Calculated properties

tetragonal HgP2 (P43212), P vacancy, site 8b at 0.02 0.02 0.63 by r²SCAN with HSE06 band edges (remark: further charges may be stable) -> unpaired electrons (charge +1) 0.00, unpaired electrons (charge 0) 1, unpaired electrons (charge -1) 0.00
monoclinic calcium pyrotantalate (C2/m), substitutional La impurity at the Ca site by r²SCAN with HSE06 band edges -> unpaired electrons (charge +1) 0.00, unpaired electrons (charge 0) 1, unpaired electrons (charge -1) 0.00
MgAl2S4 (Pnma), S on Al's site, site 4c at 0.41 0.25 0.91 by r²SCAN with HSE06 band edges -> unpaired electrons (charge +3) 0.00, unpaired electrons (charge +2) 1, unpaired electrons (charge +1) 0.00, unpaired electrons (charge 0) 1, unpaired electrons (charge -1) 0.00
trigonal Ca3S2Se (P-3m1), Ca vacancy, site 1a at 0 0 0 by r²SCAN with HSE06 band edges -> unpaired electrons (charge -1) 1, unpaired electrons (charge -2) 0.00
tetragonal Al2Se2Te (I41md), Al vacancy by r²SCAN+rVV10 with HSE06 band edges -> unpaired electrons (charge +1) 0.00, unpaired electrons (charge 0) 1, unpaired electrons (charge -1) 0.00, unpaired electrons (charge -3) 0.00
Ca(SCN)2 (C2/c), S on N's site by r²SCAN with HSE06 band edges -> unpaired electrons (charge +1) 0.00, unpaired electrons (charge 0) 1, unpaired electrons (charge -1) 0.00, unpaired electrons (charge -2) 1, unpaired electrons (charge -3) 0.00
orthorhombic Mg2SSe2Zn (Cmc21), S vacancy by r²SCAN with HSE06 band edges -> unpaired electrons (charge +2) 0.00, unpaired electrons (charge 0) 0.00, unpaired electrons (charge -1) 1